[r2SCAN with spin–orbit coupling] Rb₂CaCeSe₄ (P2/m, monoclinic): valence-band spin splitting = 0.00 meV, α (VB spin splitting) = 0.00 eV Å, energy separation of the spin-split conduction bands = 0.00 meV, spin-splitting coefficient αCB = 0.00 eV Å
[HSE06 hybrid DFT] ZnHg₃S₂Se₂ (C2, monoclinic): calculated band gap Eg = 0.70 eV